Simulation summary

Crystal & Symmetry & Method & Result \\
\hline
ordered PtSe₀.₅S₀.₅ & P-4m2, #115 & r2SCAN shifted to the HSE06 gap & RI at 589 nm (polarization ⊥ c) 3.55; n (E ∥ c, λ = 589 nm) 4.70 \\
Na2NpTiS4 & P2/m & r2SCAN shifted to the HSE06 gap & refractive index na at 589 nm 1.61; refractive index at 589 nm normal to the ab plane 2.46; n (E ∥ b, λ = 589 nm) 2.98 \\
Ra₂SrPuO₆ & P2₁/c, #14 & r2SCAN shifted to the HSE06 gap & index of refraction for 589 nm light polarized perpendicular to the bc-plane 2.02; n (E ∥ b, λ = 589 nm) 2.04; n (E ∥ c, λ = 589 nm) 2.05 \\
(NH₄)₃Ga₂(PO₄)₃ & C2/c, #15 & r2SCAN shifted to the HSE06 gap & refractive index (589 nm, 9° from c) 1.59; n(589 nm) nearly ⊥ bc 1.60; n (E ∥ b, λ = 589 nm) 1.61 \\